Computed values

Task: estimate the G₀W₀@r²SCAN result for Nb2AlB6 [P6/mmm, #191].
Answer: hot-electron lifetime at 2 eV (G0W0) 10.0 fs, hot-electron inelastic mean free path at 2 eV calculated with G0W0 5.3 nm, hot-electron inelastic mean free path at 5 eV calculated with G0W0 1.3 nm, τh at 2 eV (G₀W₀) 12.7 fs and hole λ_inel (2 eV, G₀W₀) 8.8 nm

Q: What does G₀W₀@r²SCAN give for scandium polonide [P6_3/mmc, #194] (start: r²SCAN)?
A: The hot-electron lifetime at 2 eV (G0W0) is 1.4 fs, the hot-electron inelastic mean free path at 2 eV calculated with G0W0 is 0.4 nm, the τh at 2 eV (G₀W₀) is 14.0 fs, the hole λ_inel (2 eV, G₀W₀) is 7.3 nm and the hot-electron inelastic mean free path at 5 eV calculated with G0W0 is 0.7 nm.

Q: What does G₀W₀@r²SCAN give for Sc5GeS4 [I4/m, #87]?
A: The hot-electron lifetime at 2 eV (G0W0) is 3.0 fs, the hot-electron inelastic mean free path at 2 eV calculated with G0W0 is 0.6 nm, the hot-electron inelastic mean free path at 5 eV calculated with G0W0 is 0.4 nm, the τh at 2 eV (G₀W₀) is 10.0 fs and the hole λ_inel (2 eV, G₀W₀) is 2.4 nm.